MgZnS2 (space group Pna21) / derived from first-order quasi-harmonic phonons in HSE06 (with r2SCAN's k-mesh correction) / mean linear CTE mismatch with 17 × 10⁻⁶/K at 300 K (HSE06): 10.48 ppm/°C